Simulation summary

When CaAl₂O(BO₃)₂ in R3̄c is calculated with diffusion Monte Carlo on cohesion (with LDA's fixed nodes, against r²SCAN), the correction by diffusion Monte Carlo to the cohesive energy is -0.06 eV per atom.